DFT results

Crystal, Symmetry, Case, Theory, Remark, Total magnetic moment per atom [μ_B/atom]
wurtzite-derived BeCN₂, -, -, HSE06, -, 0.0
CoMoO4Cl, P4/nmm, -, r2SCAN+U+rVV10, -, 0.0
NiB₃, "Imma, orthorhombic", -, r2SCAN, the magnetic order is undecided, 0.0
NiMnS₃, "R3̄, rhombohedral", -, r2SCAN, -, 0.2
gold(II) fluoride, "Cmce, orthorhombic", -, r2SCAN+rVV10, -, 0.0
Mn3Al4Si2, C2, -, r2SCAN, -, 0.1
LuMg2, Fd-3m, -, r2SCAN, -, 0.0
(112̄0) Co₃Zn surface, "P6̄m2, hexagonal", d_slab = 5.0 Å, PBEsol, -, 1.2
MgMnBi2S4Br2, C2/m, "(110) surface, 11.1 Å film", PBEsol, not the ground state, 0.5
Sr₃GaTi₂O₉, "P3̄m1, trigonal", -, r2SCAN, -, 0.1
MnCoGe₂, "Pmmm, orthorhombic", -, r2SCAN, the magnetic order is undecided, 0.4
HfFe5S6, P-31m, -, AM05, not the ground state, 0.5